Formula	Symmetry	Theory	Tc (μ* = 0.10, no 4f moments) [K]	Tc (μ* = 0.16, no 4f moments) [K]
Pr3Ni4Ge4	Immm, #71	r2SCAN	3.9	1.8